First-principles data

MnPd4Pt2 (P1, triclinic) by DFT (r2SCAN) => unit cell volume 210.3 Å³, number of formula units Z 2
ZnTlScO4 (R3m, rhombohedral) by SevenNet-l3i5+D3(BJ) (machine-learned potential) => unit cell volume (hexagonal axes) 282.3 Å³, number of atoms in the cell 21, volume per atom 13.45 Å³
SrCaPd2O5 (P-1, triclinic) by DFT (r2SCAN) => unit cell volume 263.5 Å³, number of formula units Z 2, volume per atom 14.64 Å³
GaAl3PSbAs2 (Amm2) by GFN1-xTB (tight binding) => unit cell volume 367.3 Å³, number of formula units Z 2, volume per atom 22.96 Å³
geikielite (magnesium titanium trioxide) (R-3, rhombohedral) by PET-OMat-S (machine-learned potential) => unit cell volume (hexagonal axes, 30 atoms) 316.5 Å³
MnFeCo3Pd3 (P4mm, tetragonal) by DFT (PBEsol) => unit cell volume (Z = 1) 99.93 Å³
PbMg8Si7F48 (R-3) by DFT (r2SCAN) => unit cell volume (hexagonal axes) 2200 Å³, number of formula units Z 3, volume per atom 11.46 Å³
TiVO4 (Cmmm, orthorhombic) by DFT (PBEsol) => unit cell volume 120.5 Å³, number of formula units Z 2
InSnP (F-43m, cubic) by DFT (LDA) => unit cell volume (Z = 4) 314.1 Å³
manganese(II) metasilicate clinopyroxene by vdW-DF-cx => unit cell volume 461.2 Å³, number of formula units Z 8
TaRuNi4 (F-43m) by HISS (remark: doubtful) => unit cell volume 293.7 Å³, number of atoms in the cell 24
BaSr2BiI3 (P4/mmm, tetragonal) by hybrid DFT (HSE06) => unit cell volume (7 atoms) 322.6 Å³, volume per atom 46.08 Å³
Ta3TiC4 (P4/mmm, tetragonal) by DFT (r2SCAN) => unit cell volume (8 atoms) 87.16 Å³
CuRuO4 (P2/c, monoclinic) by r²SCAN+rVV10 => unit cell volume 119.0 Å³, number of formula units Z 2
NaSrIn3P4 (P-43m) by DFT (PBE) => unit cell volume (9 atoms) 255.5 Å³
Ge3Si2 (Imma, orthorhombic) by DFT (PBEsol) => unit cell volume 431.1 Å³, number of atoms in the cell 20
CsInCdBr6 (P312, trigonal) by DFT (r2SCAN) => unit cell volume 357.0 Å³, number of formula units Z 1
NdBi3O4Cl4 (Pmm2, orthorhombic) by DFT (r2SCAN) => unit cell volume (Z = 1) 227.9 Å³, volume per atom 18.99 Å³
ScWGe2 (Pnnm, orthorhombic) by DFT (r2SCAN) => unit cell volume 832.3 Å³, number of atoms in the cell 48
LiAlTiSe4 (P2/m, monoclinic) by DFT (r2SCAN) => unit cell volume 149.0 Å³, number of atoms in the cell 7, volume per atom 21.29 Å³
ScNi4Zn (F-43m, cubic) by HISS => unit cell volume 298.3 Å³, number of formula units Z 4, volume per atom 12.43 Å³
Cs2BiAsO4 (C2) by DFT (PBE) => unit cell volume (16 atoms) 394.4 Å³, volume per atom 24.65 Å³
Co2AgPd (P21/m, monoclinic) by PET-OMat-S (machine-learned potential) => unit cell volume (8 atoms) 111.3 Å³
Ac3BiSe3 (C2) by r²SCAN+rVV10 => unit cell volume 879.8 Å³, number of formula units Z 4
TaRh3 (I4/mmm) by HSEsol => unit cell volume (16 atoms) 224.1 Å³
(BrCl)(ICl) (Aem2, orthorhombic) by r²SCAN+D4 => unit cell volume 510.2 Å³, number of atoms in the cell 16
hydrogen (P63/mmc, hexagonal) by r²SCAN+rVV10 => unit cell volume (4 atoms) 52.84 Å³, volume per atom 13.21 Å³
Ca2ZrO2Se2 (I4/mmm, tetragonal) by hybrid DFT (HSE06) => unit cell volume 268.0 Å³, number of atoms in the cell 14
Zr2Nb2WC5 (R-3m) by DFT (PBE) => unit cell volume (hexagonal axes, 30 atoms) 352.2 Å³, volume per atom 11.74 Å³
SrCu2N2 (P2/m, monoclinic) by DFT (r2SCAN) => unit cell volume 69.85 Å³, number of atoms in the cell 5, volume per atom 13.97 Å³
diopside (calcium magnesium disilicate) (C2/c, monoclinic) by DFT (r2SCAN) => unit cell volume 439.4 Å³, number of atoms in the cell 40
Fr2YAgI6 (Fm-3m) by r²SCAN+rVV10 => unit cell volume (Z = 4) 1724 Å³